At the r²SCAN+rVV10 level, Tl3In2I5 (space group C2/m) shows a ⟨V_Bader⟩(Tl) of 33.7 Å3, a ⟨V_Bader⟩(In) of 32.3 Å3 and a ⟨V_Bader⟩(I) of 50.0 Å3.

According to r2SCAN, LaIr2P (space group Cmcm) has a calculated band gap with SOC of 0.00 eV.